{"compound": "triclinic MoNbGaO7", "space_group": "P1", "method": "r²SCAN+rVV10", "computed direct gap E_g^dir [eV]": 2.01}
{"compound": "BaSr2Cr2O8", "space_group": "C2", "method": "r²SCAN+U", "remark": "has imaginary modes", "largest imaginary phonon frequency [1/cm]": -76, "max. phonon frequency [1/cm]": 914, "highest LO phonon frequency at Γ [1/cm]": 898}